Computed values

PbAg2SiS3Se (space group P1)
functional: GGA-PBEsol
unit-cell volume: 176.9 Å³
number of atoms in the cell: 8

SrAg₂Te₂ (space group P-3m1, #164)
functional: vdW-DF3-opt2
unit-cell volume (Z = 1): 144.5 Å³

La₃TiO₆ (space group Cmc2₁, #36)
functional: HSE
unit-cell volume: 641.2 Å³
number of formula units Z: 4
volume per atom: 16.03 Å³

TiNb3NiCu3 (space group Pmm2)
functional: r²SCAN
unit-cell volume (Z = 1): 117.4 Å³

strontium diazide (space group Fddd, #70)
functional: RPBE
unit-cell volume (Z = 8): 935.8 Å³

MnFe3Se4 (space group P-42m)
functional: SevenNet-0 (machine-learned potential)
unit-cell volume (8 atoms): 151.8 Å³

La2Si2O7 (space group C2/m)
functional: GGA-PBEsol
unit-cell volume (Z = 2): 320.1 Å³

CdCuO₂ (space group P4/mmm, #123)
functional: GGA-PBEsol
unit-cell volume (4 atoms): 45.67 Å³

NaCu₃S₈ (space group R-3, #148)
functional: r²SCAN
unit-cell volume (hexagonal axes): 623.9 Å³
number of atoms in the cell: 36

InGaAl3N5 (space group Imm2)
functional: GGA-PBEsol
unit-cell volume: 231.0 Å³
number of formula units Z: 2
volume per atom: 11.55 Å³

Bi₈S₃ (space group R-3m, #166)
functional: r²SCAN+rVV10
unit-cell volume (hexagonal axes, Z = 3): 1019 Å³

LiYSe₂ (space group P4/mmm, #123)
functional: HSE
unit-cell volume: 91.40 Å³
number of atoms in the cell: 4

Re₄Si₇ (space group Cm, #8)
functional: GGA-PBEsol
unit-cell volume (Z = 4): 598.0 Å³

Cd₃S₂Se (space group C2, #5)
functional: MACE-MPA-0+D3(BJ) (machine-learned potential)
remark: doubtful
unit-cell volume (Z = 2): 250.8 Å³
volume per atom: 20.90 Å³

LiSbTeO₆ (space group P312, #149)
functional: optB86b-vdW
unit-cell volume: 116.5 Å³
number of formula units Z: 1
volume per atom: 12.94 Å³

Tl2Sn2S3 (space group C2/m)
functional: r²SCAN
unit-cell volume: 385.7 Å³
number of formula units Z: 2
volume per atom: 27.55 Å³